Calculated properties

* AlFrO2 in Fd-3m: PBEsol lowest optical phonon frequency at Γ (imaginary shown as negative) 81.60 1/cm, mean clamped-ion dielectric constant 3.595, long-wavelength index of refraction (isotropic average) 1.896, birefringence n∥ − n⊥ relative to the optic axis 0.000
* Al4AsO3 in I4/mmm: HISS lowest optical phonon frequency at Γ (imaginary shown as negative) -379.7 1/cm
* AlCd2AuSe4 in I-42m, in the unit cell of AgCd2AlSe4: HSE06 lowest optical phonon frequency at Γ (imaginary shown as negative) 11.40 1/cm
* PbO2 in Pnnm: LDA lowest optical phonon frequency at Γ (imaginary shown as negative) 16.72 1/cm
* ordered Ga0.5Al0.5As0.5Sb0.5 in Pmc21: PBEsol lowest optical phonon frequency at Γ (imaginary shown as negative) 45.93 1/cm, κl,avg (300 K) 21.27 W/m·K, average κL at room temperature (isotopically pure) 21.60 W/m·K
* PtMn3 in P63/mmc: HSE12s (remark: doubtful: a missing or small moment may come from starting with too little spin, or none) lowest optical phonon frequency at Γ (imaginary shown as negative) -325.6 1/cm
* GeBi2Te4 in I-4m2: optB88-vdW lowest optical phonon frequency at Γ (imaginary shown as negative) -108.9 1/cm
* GaInS2Se in Cm: r2SCAN lowest optical phonon frequency at Γ (imaginary shown as negative) 38.00 1/cm
* mercury(II) cyanamide in P21/c: rVV10 lowest optical phonon frequency at Γ (imaginary shown as negative) 31.62 1/cm
* RuIrSi2 in Pmn21: PBEsol lowest optical phonon frequency at Γ (imaginary shown as negative) 103.2 1/cm, electron-phonon interaction constant lambda 0.324, electron mean free path at room temperature 6.575 nm
* Bi4Se2S in R-3m: r²SCAN+D3(BJ) lowest optical phonon frequency at Γ (imaginary shown as negative) 22.06 1/cm
* BiCdSrF in P4/nmm, +2% [110] uniaxial strain: PBEsol lowest optical phonon frequency at Γ (imaginary shown as negative) 34.52 1/cm